Simulation summary

CdThMo3O12 in P63/m was studied in r2SCAN + SOC, where its valence-band spin-splitting energy equals 0.00 meV, its α (VB spin splitting) equals 0.00 eV Å, its magnitude of the conduction-band spin splitting equals 0.00 meV and its conduction-band spin-splitting coefficient α equals 0.00 eV Å.
Within r2SCAN+U+rVV10, Br8CrNa3Tl3 in #12 is found to have a total magnetic moment per atom of 0.27 μB per atom.
Within r2SCAN, SrCaZn3 in Cmcm is found to have a Sr 4d partial density of states at the Fermi level per eV per Sr atom of 0.95, a Ca 3d partial density of states at the Fermi level per eV per Ca atom of 0.76 and a Zn 3d partial density of states at the Fermi level per eV per Zn atom of 0.006.
lead chloride iodide (PbICl) in #62 was studied in r2SCAN+rVV10, where its calculated minimum direct band gap with spin-orbit coupling equals 2.40 eV.
Within r2SCAN, Hf6InGa in P4/mmm is found to have an Im ε_inter at ħω = 3 eV of 14 and an Im ε_inter at ħω = 5 eV of 8.6.
Nb12Sb3Sn in #47 was studied in r2SCAN, where its shear elastic modulus equals 76.1 GPa, its modulus of elasticity in tension equals 200 GPa, its Poisson ratio (ν) equals 0.31, its mass per unit volume equals 8.98 g/cc, its bulk modulus under hydrostatic loading equals 179 GPa and its elastic anisotropy index Aᵁ equals 0.27.
Within r2SCAN+rVV10, Au3Ba2MgSb4 in #115 is found to have a maximum ρλ over the transport axes of 733 ×10⁻¹⁶ Ω m².
potassium silver carbonate (KAgCO3) in #73 was studied in r2SCAN, where its C11 equals 61.5 GPa, its C12 equals 14.1 GPa, its C13 equals 33.1 GPa, its C22 equals 60.0 GPa, its C23 equals 20.5 GPa and its C33 equals 126 GPa.